First-principles data

1. CuAlGeSe4 (I-4, No. 82), positive charge carriers (holes): r2SCAN + SOC (remark: The undoped crystal's own electrons and holes change the coefficient by 10 μV/K or more up to 10¹⁸ per cm³ at 900 K, and the second set's often at heavier doping and lower temperature too. Those values hang on the gap, and on giving electrons and holes the same relaxation time. r2SCAN usually makes a gap too narrow. HSE06 gives these bands a gap of 1.95 eV) Seebeck coefficient at 600 K (doping 1e+18 per cm³) 743 μV/K, Seebeck coefficient at 600 K (doping 1e+19 per cm³) 545 μV/K, Seebeck coefficient at 600 K (doping 1e+20 per cm³) 351 μV/K, Seebeck coefficient at 600 K (doping 1e+21 per cm³) 175 μV/K
2. neodymium hydroxychloride (P21/m, No. 11), positive charge carriers (holes): r2SCAN + SOC Seebeck coefficient at 600 K (doping 1e+18 per cm³) 716 μV/K, Seebeck coefficient at 600 K (doping 1e+19 per cm³) 518 μV/K, Seebeck coefficient at 600 K (doping 1e+20 per cm³) 327 μV/K, Seebeck coefficient at 600 K (doping 1e+21 per cm³) 167 μV/K
3. ZrPtSi (Pnma, No. 62), conduction-band electrons: r2SCAN + SOC (remark: The undoped crystal's own electrons and holes change the coefficient by 10 μV/K or more up to 10²⁰ per cm³ at 300 K, up to 10²⁰ at 600 K and up to 10²¹ at 900 K, and the second set's often at heavier doping and lower temperature too. Those values hang on the overlap, and on giving electrons and holes the same relaxation time. HSE06 gives these bands no gap) Seebeck coefficient at 600 K (doping 1e+18 per cm³) -12 μV/K, Seebeck coefficient at 600 K (doping 1e+19 per cm³) -13 μV/K, Seebeck coefficient at 600 K (doping 1e+20 per cm³) -23 μV/K, Seebeck coefficient at 600 K (doping 1e+21 per cm³) -54 μV/K
4. PbGaO(BO3) (Pnma, No. 62), conduction-band electrons: HSE06 + SOC Seebeck coefficient at 600 K (doping 1e+18 per cm³) -700 μV/K, Seebeck coefficient at 600 K (doping 1e+19 per cm³) -502 μV/K, Seebeck coefficient at 600 K (doping 1e+20 per cm³) -305 μV/K, Seebeck coefficient at 600 K (doping 1e+21 per cm³) -119 μV/K
5. Zn5In2S8 (I-4m2, No. 119), positive charge carriers (holes): r2SCAN + SOC Seebeck coefficient at 600 K (doping 1e+18 per cm³) 717 μV/K, Seebeck coefficient at 600 K (doping 1e+19 per cm³) 519 μV/K, Seebeck coefficient at 600 K (doping 1e+20 per cm³) 324 μV/K, Seebeck coefficient at 600 K (doping 1e+21 per cm³) 145 μV/K
6. Gd2S3-type yttrium oxide (Pnma, No. 62), conduction-band electrons: r2SCAN + SOC Seebeck coefficient at 600 K (doping 1e+18 per cm³) -536 μV/K, Seebeck coefficient at 600 K (doping 1e+19 per cm³) -340 μV/K, Seebeck coefficient at 600 K (doping 1e+20 per cm³) -157 μV/K, Seebeck coefficient at 600 K (doping 1e+21 per cm³) -41 μV/K
7. Au3SnP7 (P21/m, No. 11), conduction-band electrons: r2SCAN + SOC (remark: The undoped crystal's own electrons and holes change the coefficient by 10 μV/K or more up to 10¹⁸ per cm³ at 300 K, up to 10¹⁹ at 600 K and up to 10²⁰ at 900 K, and the second set's often at heavier doping and lower temperature too. Those values hang on the gap, and on giving electrons and holes the same relaxation time. r2SCAN usually makes a gap too narrow. HSE06 gives these bands a gap of 0.47 eV) Seebeck coefficient at 600 K (doping 1e+18 per cm³) -38 μV/K, Seebeck coefficient at 600 K (doping 1e+19 per cm³) -108 μV/K, Seebeck coefficient at 600 K (doping 1e+20 per cm³) -121 μV/K, Seebeck coefficient at 600 K (doping 1e+21 per cm³) -62 μV/K
8. MgCd4Se5 (R3m), holes: HSE06 + SOC Seebeck coefficient at 600 K (doping 1e+18 per cm³) 570 μV/K, Seebeck coefficient at 600 K (doping 1e+19 per cm³) 374 μV/K, Seebeck coefficient at 600 K (doping 1e+20 per cm³) 197 μV/K, Seebeck coefficient at 600 K (doping 1e+21 per cm³) 83 μV/K
9. SnSb2Te4 (R-3m, No. 166), conduction-band electrons: r2SCAN + SOC (remark: The undoped crystal's own electrons and holes change the coefficient by 10 μV/K or more up to 10¹⁸ per cm³ at 300 K, up to 10¹⁹ at 600 K and up to 10²⁰ at 900 K, and the second set's often at heavier doping and lower temperature too. Those values, of which some even have their sign reversed, hang on the gap, and on giving electrons and holes the same relaxation time. r2SCAN usually makes a gap too narrow. HSE06 gives these bands a gap of 0.12 eV) Seebeck coefficient at 600 K (doping 1e+18 per cm³) 82 μV/K, Seebeck coefficient at 600 K (doping 1e+19 per cm³) -88 μV/K, Seebeck coefficient at 600 K (doping 1e+20 per cm³) -128 μV/K, Seebeck coefficient at 600 K (doping 1e+21 per cm³) -112 μV/K
10. antiperovskite Sr3PN (Pm-3m, No. 221), conduction-band electrons: HSE06 + SOC Seebeck coefficient at 600 K (doping 1e+18 per cm³) -522 μV/K, Seebeck coefficient at 600 K (doping 1e+19 per cm³) -326 μV/K, Seebeck coefficient at 600 K (doping 1e+20 per cm³) -150 μV/K, Seebeck coefficient at 600 K (doping 1e+21 per cm³) -50 μV/K
11. In2GeTe4 (I-4, No. 82), positive charge carriers (holes): r2SCAN + SOC (remark: The undoped crystal's own electrons and holes change the coefficient by 10 μV/K or more up to 10¹⁸ per cm³ at 600 K and up to 10¹⁹ at 900 K, and the second set's often at heavier doping and lower temperature too. Those values, of which some even have their sign reversed, hang on the gap, and on giving electrons and holes the same relaxation time. r2SCAN usually makes a gap too narrow. HSE06 gives these bands a gap of 0.99 eV) Seebeck coefficient at 600 K (doping 1e+18 per cm³) 613 μV/K, Seebeck coefficient at 600 K (doping 1e+19 per cm³) 496 μV/K, Seebeck coefficient at 600 K (doping 1e+20 per cm³) 300 μV/K, Seebeck coefficient at 600 K (doping 1e+21 per cm³) 110 μV/K
12. cubic rubidium cadmium fluoride (Pm-3m, No. 221), conduction-band electrons: HSE06 + SOC Seebeck coefficient at 600 K (doping 1e+18 per cm³) -479 μV/K, Seebeck coefficient at 600 K (doping 1e+19 per cm³) -284 μV/K, Seebeck coefficient at 600 K (doping 1e+20 per cm³) -113 μV/K
13. Mg4B6O12S (I-43m, No. 217), conduction-band electrons: r2SCAN + SOC Seebeck coefficient at 600 K (doping 1e+18 per cm³) -496 μV/K, Seebeck coefficient at 600 K (doping 1e+19 per cm³) -300 μV/K, Seebeck coefficient at 600 K (doping 1e+20 per cm³) -126 μV/K
14. GaAlSe3 (Cc, No. 9), conduction-band electrons: HSE06 + SOC Seebeck coefficient at 600 K (doping 1e+18 per cm³) -527 μV/K, Seebeck coefficient at 600 K (doping 1e+19 per cm³) -332 μV/K, Seebeck coefficient at 600 K (doping 1e+20 per cm³) -159 μV/K, Seebeck coefficient at 600 K (doping 1e+21 per cm³) -50 μV/K
15. Ca2ScGaS5 (Cmc21, No. 36), conduction-band electrons: r2SCAN + SOC Seebeck coefficient at 600 K (doping 1e+18 per cm³) -558 μV/K, Seebeck coefficient at 600 K (doping 1e+19 per cm³) -361 μV/K, Seebeck coefficient at 600 K (doping 1e+20 per cm³) -175 μV/K, Seebeck coefficient at 600 K (doping 1e+21 per cm³) -43 μV/K
16. CaSc2O4 (Pnma), holes: HSE06 + SOC Seebeck coefficient at 600 K (doping 1e+18 per cm³) 728 μV/K, Seebeck coefficient at 600 K (doping 1e+19 per cm³) 530 μV/K, Seebeck coefficient at 600 K (doping 1e+20 per cm³) 334 μV/K, Seebeck coefficient at 600 K (doping 1e+21 per cm³) 158 μV/K
17. PbZrO4 (I41md, No. 109), conduction-band electrons: HSE06 + SOC Seebeck coefficient at 600 K (doping 1e+18 per cm³) -431 μV/K, Seebeck coefficient at 600 K (doping 1e+19 per cm³) -238 μV/K, Seebeck coefficient at 600 K (doping 1e+20 per cm³) -85 μV/K
18. Ge3(PO4)F3 (P1, No. 1), positive charge carriers (holes): HSE06 + SOC Seebeck coefficient at 600 K (doping 1e+18 per cm³) 722 μV/K, Seebeck coefficient at 600 K (doping 1e+19 per cm³) 524 μV/K, Seebeck coefficient at 600 K (doping 1e+20 per cm³) 329 μV/K, Seebeck coefficient at 600 K (doping 1e+21 per cm³) 157 μV/K
19. La3ReO8 (Cmcm, No. 63), conduction-band electrons: r2SCAN + SOC Seebeck coefficient at 600 K (doping 1e+18 per cm³) -732 μV/K, Seebeck coefficient at 600 K (doping 1e+19 per cm³) -534 μV/K, Seebeck coefficient at 600 K (doping 1e+20 per cm³) -335 μV/K, Seebeck coefficient at 600 K (doping 1e+21 per cm³) -139 μV/K
20. zirconium pentatelluride (Cmcm, No. 63), positive charge carriers (holes): HSE06 + SOC Seebeck coefficient at 600 K (doping 1e+18 per cm³) -71 μV/K, Seebeck coefficient at 600 K (doping 1e+20 per cm³) 142 μV/K
21. Ca3Mg2Cu2As4 (P-3m1, No. 164), conduction-band electrons: HSE06 + SOC Seebeck coefficient at 600 K (doping 1e+18 per cm³) -611 μV/K, Seebeck coefficient at 600 K (doping 1e+19 per cm³) -414 μV/K, Seebeck coefficient at 600 K (doping 1e+20 per cm³) -221 μV/K, Seebeck coefficient at 600 K (doping 1e+21 per cm³) -92 μV/K
22. Ag2CdSnTe2Se2 (Fmm2, No. 42), conduction-band electrons: r2SCAN + SOC (remark: The undoped crystal's own electrons and holes change the coefficient by 10 μV/K or more up to 10¹⁸ per cm³ at 300 K, up to 10¹⁹ at 600 K and up to 10¹⁹ at 900 K, and the second set's often at heavier doping and lower temperature too. Those values hang on the gap, and on giving electrons and holes the same relaxation time. r2SCAN usually makes a gap too narrow. HSE06 gives these bands a gap of 0.35 eV) Seebeck coefficient at 600 K (doping 1e+18 per cm³) -44 μV/K, Seebeck coefficient at 600 K (doping 1e+19 per cm³) -101 μV/K, Seebeck coefficient at 600 K (doping 1e+20 per cm³) -85 μV/K
23. rock-salt MgSe (Fm-3m), holes: HSE06 + SOC Seebeck coefficient at 600 K (doping 1e+18 per cm³) 661 μV/K, Seebeck coefficient at 600 K (doping 1e+19 per cm³) 464 μV/K, Seebeck coefficient at 600 K (doping 1e+20 per cm³) 272 μV/K, Seebeck coefficient at 600 K (doping 1e+21 per cm³) 118 μV/K
24. WMo2Se2S4 (P3m1), holes: HSE06 + SOC Seebeck coefficient at 600 K (doping 1e+18 per cm³) 593 μV/K, Seebeck coefficient at 600 K (doping 1e+19 per cm³) 396 μV/K, Seebeck coefficient at 600 K (doping 1e+20 per cm³) 206 μV/K, Seebeck coefficient at 600 K (doping 1e+21 per cm³) 79 μV/K
25. Ba2MgBi2 (Ibam, No. 72), conduction-band electrons: r2SCAN + SOC (remark: The undoped crystal's own electrons and holes change the coefficient by 10 μV/K or more up to 10¹⁸ per cm³ at 600 K and up to 10¹⁹ at 900 K, and the second set's often at heavier doping and lower temperature too. Those values hang on the gap, and on giving electrons and holes the same relaxation time. r2SCAN usually makes a gap too narrow. HSE06 gives these bands a gap of 0.51 eV) Seebeck coefficient at 600 K (doping 1e+18 per cm³) -238 μV/K, Seebeck coefficient at 600 K (doping 1e+19 per cm³) -367 μV/K, Seebeck coefficient at 600 K (doping 1e+20 per cm³) -208 μV/K, Seebeck coefficient at 600 K (doping 1e+21 per cm³) -86 μV/K
26. β-sodium disulfide, conduction-band electrons: r2SCAN + SOC Seebeck coefficient at 600 K (doping 1e+18 per cm³) -516 μV/K, Seebeck coefficient at 600 K (doping 1e+19 per cm³) -320 μV/K, Seebeck coefficient at 600 K (doping 1e+20 per cm³) -144 μV/K
27. arsenic trisulfide (C2/m, No. 12), positive charge carriers (holes): HSE06 + SOC Seebeck coefficient at 600 K (doping 1e+18 per cm³) 691 μV/K, Seebeck coefficient at 600 K (doping 1e+19 per cm³) 493 μV/K, Seebeck coefficient at 600 K (doping 1e+20 per cm³) 298 μV/K, Seebeck coefficient at 600 K (doping 1e+21 per cm³) 116 μV/K
28. NdAgPb (P63mc, No. 186), positive charge carriers (holes): hybrid DFT (HSE06) Seebeck coefficient at 600 K (doping 1e+18 per cm³) -26 μV/K, Seebeck coefficient at 600 K (doping 1e+19 per cm³) -25 μV/K, Seebeck coefficient at 600 K (doping 1e+20 per cm³) -22 μV/K, Seebeck coefficient at 600 K (doping 1e+21 per cm³) 18 μV/K
29. tribarium tungstate (C2/m, No. 12), conduction-band electrons: r2SCAN + SOC Seebeck coefficient at 600 K (doping 1e+18 per cm³) -605 μV/K, Seebeck coefficient at 600 K (doping 1e+19 per cm³) -409 μV/K, Seebeck coefficient at 600 K (doping 1e+20 per cm³) -229 μV/K, Seebeck coefficient at 600 K (doping 1e+21 per cm³) -105 μV/K
30. ordered Sn0.5Si0.5F3 (Fm-3m, No. 225), positive charge carriers (holes): HSE06 + SOC Seebeck coefficient at 600 K (doping 1e+18 per cm³) 807 μV/K, Seebeck coefficient at 600 K (doping 1e+19 per cm³) 609 μV/K, Seebeck coefficient at 600 K (doping 1e+20 per cm³) 410 μV/K, Seebeck coefficient at 600 K (doping 1e+21 per cm³) 208 μV/K
31. lanthanum tritelluride (Cmcm, No. 63), positive charge carriers (holes): HSE06 + SOC Seebeck coefficient at 600 K (doping 1e+21 per cm³) -1 μV/K
32. ScIr3B4 (P63/m, No. 176), positive charge carriers (holes): r2SCAN + SOC (remark: The undoped crystal's own electrons and holes change the coefficient by 10 μV/K or more up to 10²¹ per cm³ at 300 K, up to 10²¹ at 600 K and up to 10²¹ at 900 K, and the second set's often at heavier doping and lower temperature too. Those values hang on the overlap, and on giving electrons and holes the same relaxation time. r2SCAN can close a real gap. HSE06 gives these bands no gap) Seebeck coefficient at 600 K (doping 1e+18 per cm³) 26 μV/K, Seebeck coefficient at 600 K (doping 1e+19 per cm³) 26 μV/K, Seebeck coefficient at 600 K (doping 1e+20 per cm³) 27 μV/K, Seebeck coefficient at 600 K (doping 1e+21 per cm³) 22 μV/K